Computed values

Calculations on BaF4GeO (Pbcm, No. 57) (temp. 600 K) with r²SCAN yield a heat-carrier mean free path (median) of 4.6 nm, a median group velocity of heat-carrying phonons of 2.3 km/s and a median τph (heat carriers) of 2.1 ps.
With r²SCAN, we obtain for SrGaSbO (P63mc) (at 600 K) a heat-carrier mean free path (median) of 15 nm, a median group velocity of heat-carrying phonons of 2.0 km/s and a median τph (heat carriers) of 7.2 ps.
With r2SCAN+rVV10, we obtain for O6Sb2U (C2/m, No. 12) (temp. 300 K) a heat-carrier mean free path (median) of 22 nm, a median group velocity of heat-carrying phonons of 2.2 km/s and a median τph (heat carriers) of 9.2 ps.
Calculations on cubic O3Y2 (Ia-3, No. 206) (temp. 300 K) with r²SCAN yield a heat-carrier mean free path (median) of 130 nm, a median group velocity of heat-carrying phonons of 3.4 km/s and a median τph (heat carriers) of 30 ps.
With r2SCAN+rVV10, we obtain for CdIn4Sb4Se (R3m) (at 300 K) a heat-carrier mean free path (median) of 160 nm, a median group velocity of heat-carrying phonons of 1.8 km/s and a median τph (heat carriers) of 89 ps.
With r2SCAN+rVV10, we obtain for CsCuS4 (P2_12_12_1, No. 19) (temp. 300 K) a heat-carrier mean free path (median) of 8.8 nm, a median group velocity of heat-carrying phonons of 1.4 km/s and a median τph (heat carriers) of 6.8 ps.
Calculations on CoO6PtRu (P-31c, No. 163) (temp. 300 K) with r2SCAN+U yield a heat-carrier mean free path (median) of 33 nm, a median group velocity of heat-carrying phonons of 2.7 km/s and a median τph (heat carriers) of 11 ps.
Calculations on AlB3Ba3O9 (R-3, No. 148) (temp. 600 K) with r²SCAN yield a heat-carrier mean free path (median) of 21 nm, a median group velocity of heat-carrying phonons of 2.8 km/s and a median τph (heat carriers) of 6.0 ps.
With r2SCAN+rVV10, we obtain for CaSb4Te7 (P-3m1, No. 164) (temp. 300 K) a heat-carrier mean free path (median) of 11 nm, a median group velocity of heat-carrying phonons of 1.3 km/s and a median τph (heat carriers) of 9.4 ps.
With r2SCAN+rVV10, we obtain for InSiTe3 (C2/m, No. 12) (temp. 600 K) a heat-carrier mean free path (median) of 25 nm, a median group velocity of heat-carrying phonons of 2.0 km/s and a median τph (heat carriers) of 12 ps.